Computed values

| crystal | symmetry | functional | mean Bader effective charge QB of Zr [e] | mean Bader effective charge QB of Sb [e] |
|---|---|---|---|---|
| Zr5Sb | C2/m | r²SCAN | 0.31 | -1.55 |